compound	space group	method	result
tetragonal CsKMg$_2$Sb$_2$	No. 99	DFT-PBEsol	cell volume 203.0 Å³; number of atoms in the cell 6
W4Mo3	C2/m	DFT-PBEsol	cell volume (14 atoms) 218.0 Å³
orthorhombic MnNi$_3$Zn$_4$	No. 71	DFT-r2SCAN	cell volume 195.8 Å³; number of formula units Z 2
rhombohedral HgSTeZn	No. 160	DFT-PBE	cell volume (hexagonal axes) 337.7 Å³; number of atoms in the cell 12
monoclinic Fe$_7$O$_{12}$Si$_2$	No. 15	rMS-RPBEl	cell volume 876.1 Å³; number of formula units Z 4
tetragonal scheelite BiVO4	I41/a	DFT-HSE06	cell volume 303.7 Å³; number of formula units Z 4
tetragonal In$_2$Se$_4$Te	No. 87	DFT-r2SCAN	cell volume (14 atoms) 417.9 Å³
orthorhombic MnPt$_5$Ti$_4$	No. 47	DFT-r2SCAN	cell volume 152.5 Å³; number of formula units Z 1; volume per atom 15.25 Å³
rhombohedral BaCuPt$_4$Sn$_2$	No. 166	DFT-r2SCAN	cell volume (hexagonal axes) 495.1 Å³; number of atoms in the cell 24
BiGaN2	P4/mmm	WC	cell volume (Z = 1) 54.53 Å³
γ-TiCu	P4/nmm	MACE-MPA-0 (machine-learned potential)	cell volume (Z = 2) 57.64 Å³; volume per atom 14.41 Å³
tetragonal O$_2$PbY$_2$	No. 139	DFT-r2SCAN	cell volume 206.4 Å³; number of atoms in the cell 10